Simulation summary

InNbTeO5(TeO3) (space group Pca21, no. 29), neutral Nb vacancy (V_Nb), under niobium-rich conditions; DFT-r2SCAN; unrelaxed formation energy 19.24 eV; change of net moment 1 μB
tetragonal WB, neutral B vacancy (V_B), under boron-rich conditions; DFT-r2SCAN; unrelaxed formation energy 0.43 eV; change of net moment 0.0 μB
La5Sn2Ge (space group Pbam, no. 55), neutral Ge vacancy (V_Ge), under germanium-rich conditions; DFT-r2SCAN; unrelaxed formation energy 2.68 eV
chalcopyrite ZnSnAs2, neutral Zn vacancy (V_Zn), under zinc-rich conditions; r²SCAN+rVV10; unrelaxed formation energy 2.72 eV; change of net moment 0.0 μB
Ba3Nb16O23 (space group Cmmm, no. 65), neutral O vacancy (V_O), Wyckoff 4j, x = 0, y = 0.1, z = 0.5, oxygen-rich growth; DFT-r2SCAN; unrelaxed formation energy 5.60 eV; change of net moment 0.0 μB
cubic Nb3Sn, neutral Nb vacancy (V_Nb), under niobium-rich conditions; DFT-r2SCAN; unrelaxed formation energy 2.18 eV
SrAcAl3O7 (space group Cmm2, no. 35), neutral Al vacancy (V_Al), 4e site (0, 0.14, 0.53), under Al-rich conditions; DFT-r2SCAN; unrelaxed formation energy 13.39 eV; change of net moment 1 μB
L10 FeNi, neutral Ni vacancy (V_Ni), under nickel-rich conditions; DFT-r2SCAN; unrelaxed formation energy 2.14 eV; change of net moment -0.1 μB
HfTi5N5 (space group C2/m, no. 12), neutral Ti vacancy (V_Ti), 2c site (0, 0, 0.5), under Ti-rich conditions; DFT-r2SCAN; unrelaxed formation energy 3.07 eV; change of net moment 0.0 μB
Bi6Cr2O15 (space group Ccc2, no. 37), neutral Bi vacancy (V_Bi), under bismuth-rich conditions, 8d position at fractional coordinates 0.18, 0.43, 1; DFT-r2SCAN; unrelaxed formation energy 9.05 eV; change of net moment 1 μB
Rb2CuVS4 (space group Fddd), neutral V vacancy, V-rich; r²SCAN+rVV10; unrelaxed formation energy 8.49 eV; change of net moment 1 μB
W2As3 (space group C2/m, no. 12), neutral As vacancy (V_As), As-rich chemical potentials, position 4i, (x, y, z) = (0.39, 0, 0.87); DFT-r2SCAN; unrelaxed formation energy 2.69 eV; change of net moment 0.0 μB
SrCaGe (space group Pnma, no. 62), neutral Ge vacancy (V_Ge), under germanium-rich conditions; DFT-r2SCAN; unrelaxed formation energy 3.59 eV
ordered Mg0.875Cd0.0625Zn0.0625O (space group P4/mmm, no. 123), neutral Zn vacancy (V_Zn), under zinc-rich conditions; DFT-r2SCAN; unrelaxed formation energy 6.23 eV
Ca4Nb2O9 (space group P21/c, no. 14), neutral O vacancy (V_O), 4e site (0.05, 0.7, 0.75), under O-rich conditions; DFT-r2SCAN; unrelaxed formation energy 6.74 eV; change of net moment 0.0 μB
ZnC4O4·2H2O (space group C2/c), neutral Zn vacancy, Zn-rich; DFT-r2SCAN; unrelaxed formation energy 8.27 eV; change of net moment 2 μB
BaCu8P4 (space group I4/m), neutral P vacancy, P-rich; DFT-r2SCAN; unrelaxed formation energy 2.19 eV; change of net moment 0.0 μB
HfGeTe4 (space group Cmc21), neutral Te vacancy, site 4a at 0 0.48 0.47, Te-rich; r²SCAN+rVV10; unrelaxed formation energy 1.23 eV; change of net moment 0.0 μB
RhPO4 (space group Imma, no. 74), neutral Rh vacancy (V_Rh), 8g position, fractional coordinates 0.25, 0.13, 0.25, Rh-rich chemical potential; DFT-r2SCAN; unrelaxed formation energy 5.47 eV; change of net moment 3 μB
Ag2SiO3 (space group P212121), neutral O vacancy, site 4a at 0.1 0.94 0.96, O-rich; DFT-r2SCAN; unrelaxed formation energy 4.61 eV; change of net moment 0.0 μB
Bi12SnO20 (space group I23, no. 197), neutral O vacancy (V_O), 8c site (0.39, 0.39, 0.39), under O-rich conditions; DFT-r2SCAN; unrelaxed formation energy 3.39 eV; change of net moment 0.0 μB
Ca6HfO8 (space group Fm-3m, no. 225), neutral Hf vacancy (V_Hf), under hafnium-rich conditions; DFT-r2SCAN; unrelaxed formation energy 17.38 eV; change of net moment 4 μB
Sc7Te (space group Cmcm, no. 63), neutral Te vacancy (V_Te), under tellurium-rich conditions; DFT-r2SCAN; unrelaxed formation energy 4.02 eV; change of net moment 3.9 μB
SrYSi4N7 (space group P63mc, no. 186), neutral N vacancy (V_N), 6c site (0.49, 0.51, 0.73), under N-rich conditions; DFT-r2SCAN; unrelaxed formation energy 4.76 eV; change of net moment 1 μB
PdCr2Te4 (space group Fd-3m, no. 227), neutral Cr vacancy (V_Cr), under chromium-rich conditions; r²SCAN+rVV10; unrelaxed formation energy 2.35 eV; change of net moment -3.3 μB
Y2Fe17C3 (space group R-3m, no. 166), neutral Y vacancy (V_Y), under yttrium-rich conditions; DFT-r2SCAN; unrelaxed formation energy 5.41 eV; change of net moment -1 μB
GdPtP (space group P-6m2), neutral Gd vacancy, Gd-rich; DFT-r2SCAN; unrelaxed formation energy 4.70 eV; change of net moment -8.1 μB
V5Ge3 (space group P63/mcm, no. 193), neutral Ge vacancy (Vac_Ge), under germanium-rich conditions; DFT-r2SCAN; unrelaxed formation energy 3.62 eV; change of net moment -0.2 μB
beta-Hf2O(PO4)2, neutral Hf vacancy (V_Hf), under hafnium-rich conditions; DFT-r2SCAN; unrelaxed formation energy 20.30 eV; change of net moment 2 μB
Sc4MgPd5 (space group P4/mmm), neutral Pd vacancy, site 2h at 0.5 0.5 0.1, Pd-rich; DFT-r2SCAN; unrelaxed formation energy 1.96 eV; change of net moment 0.0 μB
YCoGa (space group Pnma, no. 62), neutral Ga vacancy (V_Ga), under gallium-rich conditions; DFT-r2SCAN (remark: ends as Co on Ga's site beside a vacancy of Co); unrelaxed formation energy 3.15 eV; change of net moment 0.9 μB
Ca3Fe2O7 (space group Cmc21, no. 36), neutral O vacancy (V_O), lattice site 4a (0 0.31 0.54), μ_O at the O-rich limit; r²SCAN+U; unrelaxed formation energy 2.13 eV; change of net moment 2 μB